Computed values

Mg4SSe3 (Pm-3m), -1.6% uniaxial strain along [110] by DFT-r2SCAN (remark: doubtful: the k-mesh, or the interpolation on it, may be too coarse) → mean lattice thermal conductivity at 300 K 6.872 W/(m K), mean lattice thermal conductivity at 300 K with a single isotope of each element 6.965 W/(m K)
C10H12ClNO2 (P-1, no. 2) by r2SCAN+SOC → valence spin splitting 0.00 meV, valence spin splitting coefficient α 0.00 eV Å, conduction spin splitting 0.00 meV, conduction spin splitting coefficient α 0.00 eV Å
Cs4Pb8Sn (I4mm) by r2SCAN+rVV10 → volume 45.0 Å³/atom
hexagonal ammonium fluoride by r2SCAN+rVV10 shifted to the HSE06 gap → refractive index at long wavelengths 1.32, electronic permittivity 1.74, refractive index at 589 nm 1.32, birefringence at long wavelengths 0.000, birefringence at 589 nm 0.000, Abbe number 91 [measured: refractive index = 1.312 (solid, extrapolated to infinite wavelength)]
Sc2MgPd2 (Immm, no. 71) by DFT-r2SCAN → interband ε2 (0.5 eV) 49, interband ε2 (0.75 eV) 45, interband ε2 (1 eV) 38, interband ε2 (1.25 eV) 24, interband ε2 (1.5 eV) 16, interband ε2 (2 eV) 11
La2NiRh2Si3 (Amm2) by DFT-r2SCAN → electrons per atom (filled shells, La 5d) 2.2, band centre from the Fermi level (filled shells, La 5d) -2.68 eV, electrons per atom (filled shells, La 4f) 0.2, band centre from the Fermi level (filled shells, La 4f) -1.89 eV, electrons per atom (filled shells, Ni 3d) 8.9, band centre from the Fermi level (filled shells, Ni 3d) -1.87 eV
iridium diselenide (IrSe2) (Pnma, no. 62) by r2SCAN+SOC (remark: The undoped crystal's own electrons and holes change the coefficient by 10 μV/K or more up to 10²¹ per cm³ at 300 K, up to 10²¹ at 600 K and up to 10²¹ at 900 K, and the second set's often at heavier doping and lower temperature too. Those values hang on the overlap, and on giving electrons and holes the same relaxation time. r2SCAN can close a real gap. HSE06 gives these bands no gap) → undoped Seebeck coefficient (c, 300 K) -21 μV/K, undoped Seebeck coefficient (c, 600 K) -24 μV/K, undoped Seebeck coefficient (c, 900 K) -30 μV/K
ScInBiO2 (I4mm, no. 107), +2.4% biaxial strain in the (001) plane, other dimensions held by DFT-PBEsol (remark: without LO-TO splitting) → highest zone-center phonon 513 cm-1
chalcopyrite MgSiP2 (I-42d), temperature: 300, mass of: Mg, mass: 112.4 by Boltzmann equation in r2SCAN, with Mg's mass set to 112.4 → share of the lattice thermal conductivity that is tunnelling between modes at 300 K by the Boltzmann equation in r2SCAN, with one element's mass changed 0.75 %, share of the heat-carrying phonons' scattering that is by four-phonon collisions at 300 K by the Boltzmann equation in r2SCAN, with one element's mass changed 7.7 %, free path beyond which half of the heat is carried at 300 K by the Boltzmann equation in r2SCAN, with one element's mass changed 361.1 nm, lattice thermal conductivity along a at 300 K by the Boltzmann equation in r2SCAN, with one element's mass changed 15.21 W/(m K), lattice thermal conductivity along b at 300 K by the Boltzmann equation in r2SCAN, with one element's mass changed 15.21 W/(m K), lattice thermal conductivity along c at 300 K by the Boltzmann equation in r2SCAN, with one element's mass changed 12.61 W/(m K)
Pd5BiSe2 (I4/mmm, no. 139) by HSE06+D3(BJ) → computed band gap 0.00 eV
Fm-3m ZrC(100) on Fm-3m SrS(100) by r2SCAN+rVV10 → shortest distance across 2.84 Å, interface dipole 0.79 eV
Gd2CoPo2O6(SO4)2 (P-1) by r2SCAN+U → Curie Weiss temperature -1.7 K
HRhS2 (Pmn2_1, no. 31), +2% biaxial strain in the (010) plane by HSE06+D3 → lowest optical phonon at the zone centre (negative if imaginary) 95.29 cm⁻¹
TbAl (Pbcm) by DFT-r2SCAN (remark: metallic, and in good metals electrons carry most of the heat) → bulk over shear modulus 1.44, longitudinal sound speed 4.45 km/s, transverse sound speed 2.68 km/s, mean sound speed 2.96 km/s, Debye temperature 308 K, minimum lattice thermal conductivity 0.67 W/(m K)
Ba3Sc2O6 (R-3c, no. 167) by DFT-r2SCAN → volume 16.1 Å³/atom
NiSc2TiO6 (R3, no. 146) by r2SCAN+U → energy above hull 24 meV/atom, density 4.47 g/cm³
Hf2Pd5Pt (Pbam, no. 55) by DFT-r2SCAN → interband ε2 (3 eV) 30, interband ε2 (5 eV) 8.9
Mo4S3SeTe4 (P3m1, no. 156), -1.5% biaxial strain in the (0001) plane by rev-vdW-DF2 → lattice constant a 3.308 Å, lattice constant c 26.76 Å, density 6.999 g/cm³, mean distance to the nearest neighbour 2.579 Å, shortest distance from Mo to its first shell of neighbours 2.435 Å, longest distance from Mo to its first shell of neighbours 2.702 Å
ThRh2 (P6_3/mmc, no. 194) by DFT-r2SCAN → superconducting temperature at other mu star (0.10) 0.00 K, superconducting temperature at other mu star (0.16) 0.00 K
LaCuSn3 (Cmmm, no. 65) by DFT-r2SCAN → permittivity at 633 nm (ε1) -0.02, permittivity at 633 nm (ε2) 20
MnZn5 (Cmmm, no. 65) by DFT-r2SCAN → bulk modulus 92 GPa
C9H7CrO3 (P-1, no. 2) by r2SCAN+rVV10 → field gradient Vzz (Cr) -6.52 ×10²¹ V/m², field gradient's asymmetry (Cr) 0.73, quadrupole coupling size (Cr) 23.6 MHz, highest NQR line (Cr) 12.8 MHz
Ti4AuC2Bi (P-6m2, no. 187) by DFT-r2SCAN → computed band gap with spin-orbit coupling 0.00 eV
thortveitite-type cadmium pyrovanadate by G0W0+BSE → binding energy of the lowest direct exciton 1.329 eV, energy of the lowest bright exciton 3.276 eV, refractive index at 589 nm with excitons 2.126
Sr3P4 (Fdd2) by r2SCAN+rVV10 → non-polar reference's energy above the crystal 268 meV/atom
Nb5Ir4Rh (P4/mmm, no. 123) by DFT-HSE06 → density of states within about 0.2 eV of the Fermi level 0.691 states/eV per atom
HgHfN2 (R-3m, no. 166) by r2SCAN+rVV10 → shear modulus 48 GPa, Young's modulus 133 GPa
monolayer HfSe2 on W(110) by r2SCAN+rVV10 → unrelaxed work of separation 1.337 J/m², spacing 2.427 Å, work function of the contact 4.984 eV, change of vacuum level on adding the sheet -0.184 eV
Bi2CuSnS5 (Cmc2_1, no. 36), (010) surface, terminated by Bi over S by DFT-r2SCAN → work function 3.96 eV
Bi4As2Te3 (P-3m1) by DFT (LDA) → volume 29.7 Å³/atom
scandium vanadate (ScVO4) (Cmcm, no. 63) by PET-OMAD-S+D3(BJ) (machine-learned potential) → lowest optical phonon at the zone centre (negative if imaginary) 135.8 cm⁻¹, mean lattice thermal conductivity at 300 K 8.658 W/(m K), mean lattice thermal conductivity at 300 K with a single isotope of each element 8.666 W/(m K)
Ni9ZnSb2 (P4/mmm, no. 123) by PET-OMat-S (machine-learned potential) → volume 12.4 Å³/atom